Simulation summary

At the r2SCAN level, tetragonal Hf2Rh5AlB2 (hafnium rhodium aluminum boride) (P4/mbm) shows a L* of 75, a color coordinate a* of 0.00, a b* (CIELAB color) of 5 and a chroma C* of 5.

At the r2SCAN level, rock-salt GdS shows a L* of 88, a color coordinate a* of -5, a b* (CIELAB color) of 20 and a chroma C* of 21.

At the r2SCAN level, Hf2Ta2C3 (C2/m) shows a L* of 74, a color coordinate a* of -1, a b* (CIELAB color) of 3 and a chroma C* of 3.

At the r2SCAN level, rhombohedral MgHf2ZrRh4 intermetallic (R-3m) shows a L* of 66, a color coordinate a* of 6, a b* (CIELAB color) of -5 and a chroma C* of 8.

At the r2SCAN level, tetragonal SrRuSn4 intermetallic (I4/mcm) shows a L* of 67, a color coordinate a* of 4, a b* (CIELAB color) of -7 and a chroma C* of 8.

At the r2SCAN level, Mg3Ni9GeC2 (P-3m1) shows a L* of 79, a color coordinate a* of 0.00, a b* (CIELAB color) of 13 and a chroma C* of 13.

According to r2SCAN, orthorhombic CaLaCuSi3 (calcium lanthanum copper silicide) (Fmmm) has a L* of 73, a color coordinate a* of -1, a b* (CIELAB color) of 4 and a chroma C* of 4.

According to r2SCAN, triclinic Nb2V5W4 intermetallic (P-1) has a L* of 80, a color coordinate a* of 0.00, a b* (CIELAB color) of 2 and a chroma C* of 2.

At the r2SCAN level, tetragonal Sr2Pd3ZnAl4 intermetallic (P-4m2) shows a L* of 88, a color coordinate a* of -3, a b* (CIELAB color) of 7 and a chroma C* of 8.

At the r2SCAN level, Ca2La2Zn3 (R-3m) shows a L* of 82, a color coordinate a* of -1, a b* (CIELAB color) of 7 and a chroma C* of 7.

At the r2SCAN level, tetragonal TbNi4As2 (terbium nickel arsenide) (P42/mnm) shows a L* of 74, a color coordinate a* of 3, a b* (CIELAB color) of 5 and a chroma C* of 6.

At the r²SCAN+rVV10 level, monoclinic La4SiPSe2 (P2/m) shows a L* of 58, a color coordinate a* of 1, a b* (CIELAB color) of -6 and a chroma C* of 6.